crystal	symmetry	method	ΔE_f [eV/atom]
Mo2SiP	P-6m2	DFT-PBEsol	-0.58